Calculated properties

Calculations on amorphous Al59Si24Li17 oxide with r2SCAN+rVV10 (remark: a learned potential made the glass) yield a density of 2.74 g/cm³.
Calculations on Co4Ni4Pd [No. 139] (j: 0.44, double counting: fixed, bands: r2scan, kelvin: 300) with r2SCAN+DMFT at 300 K with J = 0.44 eV and a fixed double counting yield a magnetic ions' share of the states at the poorer edge of the gap by DMFT, taken as 0 if there is no gap or a wide band sets it of 0.00 %.
Calculations on K4LiPu3O8 [No. 12] with r2SCAN+U yield a mean Bader basin volume (K) of 18.9 Å³, a mean Bader basin volume (Li) of 4.1 Å³, a mean Bader basin volume (Pu) of 17.2 Å³ and a mean Bader basin volume (O) of 16.4 Å³.
With r2SCAN+rVV10 with HSE06 band edges, we obtain for a vanadium substitutional on Hf in 1T-hafnium(IV) sulfide an emission width at 300 K (electron capture at charge 0) of 0.37 eV.